Compound & Symmetry & Functional & Remark & Result \\
\hline
Hg$_{2}$SeTe & Pmn2$_{1}$ & mBEEF & - & cell volume 256.9 Å³; number of formula units Z 2 \\
InTe & Pnnm & PET-MAD-S 1.6 (machine-learned potential) & doubtful: it relaxed to a cell whose proportions differ from the given one's by over 8% & cell volume 262.7 Å³; number of atoms in the cell 8 \\
Ca$_{7}$Ge$_{6}$ & Pnma & r2SCAN meta-GGA & - & cell volume 1332 Å³; number of atoms in the cell 52 \\
Tl2ZrBr6 & R-3 & r²SCAN+rVV10 & - & cell volume (hexagonal axes) 857.2 Å³; number of formula units Z 3 \\
ZrSnTe & P4/nmm & DFT-LDA & - & cell volume (6 atoms) 139.2 Å³ \\
SiSSe & Cmmm & PBEsol+D3 & - & cell volume 279.4 Å³; number of formula units Z 4; volume per atom 23.28 Å³ \\
Ag$_{8}$CuIn$_{3}$ & P3m1 & optB88-vdW & - & cell volume 231.3 Å³; number of formula units Z 1; volume per atom 19.27 Å³ \\
BaHgSe$_{2}$ & Pmc2$_{1}$ & HSE06 hybrid DFT & - & cell volume 508.6 Å³; number of formula units Z 4; volume per atom 31.79 Å³ \\
BaNiZnBr$_{6}$ & P312 & HSE06 hybrid DFT & - & cell volume 279.3 Å³; number of atoms in the cell 9 \\
Pt4Cu7 & P-1 & r2SCAN meta-GGA & - & cell volume 143.8 Å³; number of formula units Z 1 \\
Ge$_{2}$SnN$_{4}$ & R3m & DFT (PBEsol) & - & cell volume (hexagonal axes, Z = 6) 464.9 Å³ \\
NaSbW$_{2}$O$_{8}$ & I$\bar{4}$ & r²SCAN0 & - & cell volume 301.4 Å³; number of formula units Z 2; volume per atom 12.56 Å³ \\
Sr$_{3}$Ga$_{3}$Al & C2/m & r²SCAN+rVV10 & - & cell volume (28 atoms) 771.4 Å³; volume per atom 27.55 Å³ \\
Gd3CoAu & C2/m & PBE+U & - & cell volume 504.0 Å³; number of formula units Z 4; volume per atom 25.20 Å³ \\
Cs$_{2}$Pb$_{2}$BrCl$_{5}$ & I4/mmm & PET-OMAD-S+D3(BJ) (machine-learned potential) & - & cell volume 699.7 Å³; number of atoms in the cell 20; volume per atom 34.99 Å³ \\
nickel & Fm$\bar{3}$m & DFT (PBEsol) & - & cell volume 41.59 Å³; number of atoms in the cell 4 \\
SnGeSb4Te5S3 & Cm & rev-vdW-DF2 & - & cell volume (28 atoms) 822.6 Å³; volume per atom 29.38 Å³ \\
Y5Th2Ir6 & I4/mmm & r2SCAN meta-GGA & - & cell volume 569.1 Å³; number of formula units Z 2 \\
BeSnSb$_{2}$ & I$\bar{4}$2d & r2SCAN meta-GGA & - & cell volume (16 atoms) 450.7 Å³ \\
trifluorosulfonium tetrafluoroborate & R3 & optB86b-vdW & - & cell volume (hexagonal axes) 452.5 Å³; number of atoms in the cell 27 \\
LiVOF & P4/mmm & r2SCAN meta-GGA & - & cell volume (Z = 1) 37.76 Å³ \\
CsYZnTe3 & Cmcm & HSE06 hybrid DFT & - & cell volume (24 atoms) 892.6 Å³ \\
Ba$_{4}$SiGe$_{3}$N$_{8}$ & P$\bar{4}$ & PET-OMAD-S (machine-learned potential) & - & cell volume 245.0 Å³; number of formula units Z 1; volume per atom 15.31 Å³ \\
Al$_{5}$Ga$_{3}$P$_{4}$As$_{4}$ & Cm & r2SCAN meta-GGA & - & cell volume 708.5 Å³; number of formula units Z 2 \\